ZnIn14Ga (Cmmm, orthorhombic) was studied in r²SCAN, where its quadrupole coupling size (Ga) equals 5.76 MHz and its highest NQR line (Ga) equals 2.89 MHz.
Ba2La2CoTe2O12 (R-3, rhombohedral) was studied in r2SCAN+U, where its quadrupole coupling size (La) equals 16.4 MHz, its highest NQR line (La) equals 3.52 MHz, its field gradient Vzz (Co) equals 8.94 ×10²¹ V/m², its field gradient's asymmetry (Co) equals 0.00, its quadrupole coupling size (Co) equals 90.8 MHz and its highest NQR line (Co) equals 19.4 MHz.
Within r²SCAN, Hf2VRu5B2 (P4/mbm, tetragonal) is found to have a quadrupole coupling size (V) of 0.784 MHz, a highest NQR line (V) of 0.168 MHz and a field gradient Vzz (B) of -0.03 ×10²¹ V/m².
Within r2SCAN+rVV10, RbZnAlAs2 (Cmme) is found to have a quadrupole coupling size (Zn) of 53.3 MHz, a highest NQR line (Zn) of 16.0 MHz, a field gradient Vzz (Al) of 0.74 ×10²¹ V/m², a field gradient's asymmetry (Al) of 0.55, a quadrupole coupling size (Al) of 2.64 MHz and a highest NQR line (Al) of 0.751 MHz.
Within r2SCAN+U+rVV10, Rb3Mn2Br2Cl5 (I4/mmm) is found to have a quadrupole coupling size (Br) of 85.7 MHz and a highest NQR line (Br) of 42.9 MHz.
Ca2Sc4As3O2 (I4/mmm, tetragonal) was studied in r²SCAN, where its quadrupole coupling size (Sc) equals 25.4 MHz, its highest NQR line (Sc) equals 5.18 MHz, its field gradient Vzz (O) equals -0.08 ×10²¹ V/m², its field gradient's asymmetry (O) equals 0.00, its quadrupole coupling size (O) equals 0.052 MHz and its highest NQR line (O) equals 0.015 MHz.
TlAcTiS4 (P21/m) was studied in r2SCAN+rVV10, where its quadrupole coupling size (Ti) equals 20.9 MHz and its highest NQR line (Ti) equals 4.48 MHz.
Within r2SCAN+rVV10, C18H10Br2Cl4N2 (P2_1/c, monoclinic) is found to have a quadrupole coupling size (Br) of 536 MHz and a highest NQR line (Br) of 269 MHz.